DFT results

We ran GFN1-xTB (tight binding) on AsB2P (space group Pmc2_1) and found that its unit cell volume is 100.2 Å³ and its number of atoms in the cell is 8.
We ran DFT-PBE on ThCr2Si2-type Co2P2Sr and found that its conventional cell volume is 166.4 Å³ and its number of atoms in the cell is 10.